| Crystal | Space group | Case | Method | Result |
|---|---|---|---|---|
| Ga2BaSi2O8 | C2/c, monoclinic | gallium on the silicon site, Wyck. 8f, x/a = 0.14, y/b = 0.07, z/c = 0.9 | r2SCAN with HSE06 band edges | E(0/-1) - E_VBM 1.97 eV; E_CBM - E(0/-1) 4.03 eV |
| SbPS4 | P-1, triclinic | sulfur-site fluorine, Wyckoff site 2i, x = 0.24, y = 0.63, z = 0.66 | r2SCAN+rVV10 with HSE06 band edges | E(+1/-1) - E_VBM 1.60 eV; E_CBM - E(+1/-1) 1.15 eV |